Calculated properties

FrNiTiOF5 (space group Imma)
functional: DFT-HSE06
sizes of the largest moments within atomic spheres (Ni): 1.76 μB

hexagonal NaCaP (space group P6̄2m)
functional: PET-OMAD-S (machine-learned potential)
elastic constant C44: 33.16 GPa
Poisson's ratio (Hill average): 0.216
longitudinal speed of sound in a polycrystal: 5.954 km/s
transverse speed of sound in a polycrystal: 3.584 km/s
elastic Debye temperature: 420.0 K

hexagonal Zr₃RuIr₂Ga₃ (space group P6̄2m)
functional: DFT-r2SCAN
bulk modulus: 176 GPa

Fm-3m ZrN(100) on P4/nmm ZrS(001)
functional: r2SCAN+rVV10
work of separation: 1.04 J/m²
shortest distance across: 2.77 Å
contact potential: -1.28 eV

Sr(111) on an AlN(101̄0) (wurtzite structure) substrate
functional: r2SCAN+rVV10
remark: this method failed its lab check
work of separation: 1.57 J/m²
work of adhesion (at most twice the metal's surface energy): 0.86 J/m²
contact angle: 0 degrees

BaSr2Al2 (space group Cmc21)
functional: r2SCAN+rVV10
volume: 40.2 Å³/atom

RuMn (space group P4/mmm)
functional: RPA@PBEsol
remark: doubtful: it includes the strain energy of another functional's geometry
formation energy: 0.02 eV/atom

tetragonal La₂Pd₄GaSn₃ (space group P4̄m2)
functional: DFT-r2SCAN
quadrupole coupling size (Ga): 15.5 MHz
highest NQR line (Ga): 7.77 MHz